{"formula": "Pb1 Sb2 Te4", "sg": "R3̄m, #166", "xc": "r2SCAN+rVV10", "magnetic moment [μB/atom]": 0.00}
{"formula": "orthorhombic SrCuO₂", "xc": "r2SCAN", "magnetic moment [μB/atom]": 0.00}